Calculated properties

| compound | space group | lab value | theory | result |
|---|---|---|---|---|
| Zr13Co8Au6Sn13 | R3 | - | r2SCAN | crystal density 9.03 g/cm³; formation energy with respect to competing phases 19 meV per atom; cohesion energy 4.95 eV atom⁻¹ |
| NaAuIn2 | Cmcm | - | r2SCAN | crystal density 8.07 g/cm³; formation energy with respect to competing phases -45 meV per atom; cohesion energy 2.71 eV atom⁻¹; electronic density of states at the Fermi level N(EF) 0.31 per eV per atom |
| (SeOCl2)2(Cl2) | P-1 | - | r²SCAN+D4 | crystal density 2.61 g/cm³; formation energy with respect to competing phases 17 meV per atom |
| Ba3BAs3 | P63/m | - | r²SCAN+rVV10 | crystal density 4.60 g/cm³; formation energy with respect to competing phases 223 meV per atom; cohesion energy 4.10 eV atom⁻¹ |
| NpPt15Al4 | P4/mmm | - | r2SCAN | crystal density 17.70 g/cm³; formation energy with respect to competing phases 33 meV per atom; cohesion energy 5.93 eV atom⁻¹ |
| half-Heusler TaIrGe | - | - | r2SCAN | crystal density 13.82 g/cm³; formation energy with respect to competing phases -194 meV per atom; cohesion energy 6.99 eV atom⁻¹ |
| tetragonal perovskite BiCoO3 | - | - | PBE | crystal density 7.76 g/cm³; formation energy with respect to competing phases 92 meV per atom; cohesion energy 4.41 eV atom⁻¹ |
| CoS | F-43m | CoS (P63/mmc): density 5.95 g/cm³, cohesive energy 4.1 eV per atom | r²SCAN+rVV10 | crystal density 4.04 g/cm³; cohesion energy 4.40 eV atom⁻¹ |
| L12 TiCo3 | - | - | r2SCAN | crystal density 8.08 g/cm³; cohesion energy 4.88 eV atom⁻¹; electronic density of states at the Fermi level N(EF) 0.85 per eV per atom |
| CsPbClF2 | P4/mbm | - | r²SCAN+rVV10 | crystal density 5.26 g/cm³; formation energy with respect to competing phases 106 meV per atom; cohesion energy 3.78 eV atom⁻¹ |
| Li3FeMoO5 | P1 | - | r2SCAN | crystal density 4.77 g/cm³; formation energy with respect to competing phases 27 meV per atom; cohesion energy 4.99 eV atom⁻¹ |
| Sc2CuSi2 | P4/mbm | - | r2SCAN | crystal density 4.21 g/cm³; formation energy with respect to competing phases 74 meV per atom; cohesion energy 4.95 eV atom⁻¹; electronic density of states at the Fermi level N(EF) 0.52 per eV per atom |